Simulation summary

Task: estimate the r²SCAN+rVV10 result for CuAu-ordered InAlAs$_{2}$.
Answer: B$_{0}$ 69 GPa

Task: estimate the r²SCAN+rVV10 result for C$_{5}$H$_{4}$AgF$_{3}$N$_{2}$O$_{3}$S [C2/c].
Answer: C$_{44}$ 11.4 GPa, C$_{55}$ 5.2 GPa, C$_{66}$ 7.4 GPa, C$_{15}$ 0.8 GPa, C$_{25}$ 0.9 GPa and C$_{35}$ -2.4 GPa

Q: What does DFT-PBEsol give for Ca6SnSiO2 [P4/mmm] (+1.2% biaxial strain in the (110) plane)?
A: The volume is 21 Å³/atom.

Q: What does DFT-r2SCAN give for the (010) surface of Nb13Pd3 [Amm2]?
A: The surface energy is 2.2 J m⁻².

Experiment gives KNiGa2(PO4)3(H2O)2 (monoclinic) a density of 3.286 g/cm³ (150 K, calculated from X-ray cell).
Q: What does r²SCAN+U give for KNiGa2(PO4)3·2H2O [No. 15]?
A: The energy above the ground-state hull is 0.0 meV/atom and the density ρ is 3.28 g/cm^3.

Q: What does DFT-HSE06 give for ZnSn [P-6m2]?
A: The volume is 22 Å³/atom.

Q: What does SCAN give for a neutral Sn monovacancy (next to 2 Ge and 2 Sn) in Ge7 Si2 Sn3 [C2] (36-atom cell, from the pure elements) (remark: doubtful: it includes the strain energy of another functional's geometry)?
A: The defect formation enthalpy ΔH$_{f}$ is 1.5 eV.

Q: What does DFT-r2SCAN give for Cr4 Se8 U1 [R-3m]?
A: The calculated E$_{g}$ (insulating spin channel) is 1.23 eV.

Q: What does HSE06+SOC give for conduction electrons in Hf1 O5 Si1 Sr1 [C2/c]?
A: The Seebeck coefficient α for a doping density of 1e+18/cm³ at 600 K is -539 uV/K, the Seebeck coefficient α for a doping density of 1e+19/cm³ at 600 K is -343 uV/K, the Seebeck coefficient α for a doping density of 1e+20/cm³ at 600 K is -166 uV/K and the Seebeck coefficient α for a doping density of 1e+21/cm³ at 600 K is -77 uV/K.

Q: What does DFT-r2SCAN give for F5 Sr2 [R3m]?
A: The formation energy from the elements is -3.6 eV per atom.

Q: What does DFT-HSE06 give for Al4 Ga1 N5 [Immm]?
A: The volume is 8 Å³/atom.

Q: What does DFT-r2SCAN give for a neutral Cu monovacancy in Ag1 Ce1 Cu1 In1 [F-43m]?
A: The total magnetic moment difference (cell with one vacancy minus perfect cell) is 0.00 Bohr magnetons.

Q: What does DFT-PBEsol give for Se3 Te2 Zn5 [Imm2] (remark: doubtful)?
A: The direction-averaged optical dielectric constant is 8.225 and the static refractive index n(0) averaged over directions is 2.868.

Task: estimate the DFT-HSE06 result for Th2CuAgAs2O2 [P-4m2] (remark: doubtful: it includes the strain energy of another functional's geometry).
Answer: formation energy from the elements -2.0 eV per atom

Q: What does DFT-r2SCAN give for La6 Mg23 P1 [Fm-3m]?
A: The vibrational Helmholtz free energy at 50 K is 31 meV/atom, the vibrational Helmholtz free energy at 100 K is 27 meV/atom, the vibrational Helmholtz free energy at 200 K is 8 meV/atom, the vibrational Helmholtz free energy at 298 K is -21 meV/atom, the vibrational Helmholtz free energy at 600 K is -155 meV/atom and the vibrational Helmholtz free energy at 1000 K is -392 meV/atom.

Task: estimate the DFT-r2SCAN result for Au4 Ga1 Mg3 [P4/mmm].
Answer: modulus of elasticity in shear 26.3 GPa, Young's modulus 72.4 GPa, Poisson's ratio ν 0.38, density ρ 11.2 g/cm^3, B 97.1 GPa and universal elastic anisotropy index 3.5

Task: estimate the DFT-r2SCAN result for Ga2 Mn1 Zn6 [C2/m].
Answer: average QTAIM atomic volume of Mn 13.1 Å^3, average QTAIM atomic volume of Zn 14.3 Å^3 and average QTAIM atomic volume of Ga 16.3 Å^3

Task: estimate the DFT-r2SCAN result for Al1 As1 Ni1 [F-43m].
Answer: As 4p-band center vs. E$_{F}$ (occupied states) -5.14 eV

Task: estimate the DFT-r2SCAN result for In1 Mg2 O6 Ta1 [R3].
Answer: 5s-projected electron count per In site in the occupied bands 0.5, centre of gravity of the occupied In 5s states with respect to the top of the valence band -4.90 eV, 5p-projected electron count per In site in the occupied bands 0.7, centre of gravity of the occupied In 5p states with respect to the top of the valence band -3.24 eV, 5d-projected electron count per Ta site in the occupied bands 2.3 and centre of gravity of the occupied Ta 5d states with respect to the top of the valence band -3.47 eV

Q: What does DFT-r2SCAN give for B1 Co1 Hf1 N1 [P4/nmm]?
A: The net magnetization is 0.0 μB/atom.

Task: estimate the r²SCAN+rVV10 result for CoMnTe [Cmcm].
Answer: highest spin moment in any atom-centred sphere 3.46 Bohr magnetons

Q: What does DFT-r2SCAN give for Ni2AuZn3 [P4/mmm]?
A: The main component V$_{zz}$ of the EFG tensor at Ni is 0.38 ×10²¹ V/m², the EFG asymmetry (Ni) is 0.00, the magnitude of the Ni quadrupole coupling constant is 1.47 MHz and the highest pure quadrupole resonance frequency of nickel is 0.735 MHz.

Q: What does DFT-r2SCAN give for Ba1 Ir1 Rh1 Si2 [I-4m2]?
A: The unscreened Drude plasma energy is 3.27 eV, the smallest principal Drude plasma energy ħω_p is 2.81 eV, the lowest-energy plasmon is 12.69 eV, the −ε′/ε″ (633 nm) is 0.07, the solar absorptivity of the opaque material is 51 % and the light transmittance τ$_{v}$ of a 10 nm layer is 38 %.

Task: estimate the PBEsol+SOC result for Rh2 Ta1 Zn1 [I4/mmm].
Answer: plasma energy ħω_p along a 2.7 eV and plasma frequency ω$_{p}$ along c 7.6 eV